Task: estimate the DFT-PBE result for CrV2N3 in R-3m.
Answer: cell volume V (hexagonal axes) 152.6 Å³ and number of formula units Z 3

Task: estimate the r2SCAN+rVV10 result for BiSn2Ag6Co3 in P3m1, #156.
Answer: cell volume V 209.0 Å³ and number of formula units Z 1

Q: What does r2SCAN+D4 give for HfMoO7Se in P3, #143?
A: The cell volume V is 174.2 Å³ and the number of atoms in the cell is 10.

Task: estimate the DFT-PBEsol result for GaScN2 in C2/m, #12.
Answer: cell volume V 165.7 Å³ and number of formula units Z 4

Q: What does hybrid DFT (HSE06) give for ZnHfGeO in P4/nmm, #129?
A: The cell volume V (Z = 2) is 117.7 Å³.

Task: estimate the r2SCAN+rVV10 result for CoEr2Ge6 in Amm2, #38.
Answer: cell volume V (Z = 2) 332.6 Å³ and volume per atom 18.48 Å³

Task: estimate the LAK result for Zr5CN4 in C2/m, #12.
Answer: cell volume V 251.9 Å³ and number of atoms in the cell 20

Q: What does DFT-PBEsol give for La8Te in P-62m?
A: The cell volume V is 304.4 Å³ and the number of atoms in the cell is 9.

Q: What does hybrid DFT (HSE06) give for Ta3TiC4 in Pmmm?
A: The cell volume V is 86.17 Å³ and the number of formula units Z is 1.

Task: estimate the DFT-PBE result for Sr2OSe in R-3m, #166.
Answer: cell volume V (hexagonal axes) 285.9 Å³ and number of atoms in the cell 12

Task: estimate the PET-OMAD-S (machine-learned potential) result for GaN.
Answer: cell volume V 45.51 Å³, number of atoms in the cell 4 and volume per atom 11.38 Å³

Task: estimate the r2SCAN+rVV10 result for Sc2CH2 in P-3m1, #164.
Answer: cell volume V (Z = 1) 53.55 Å³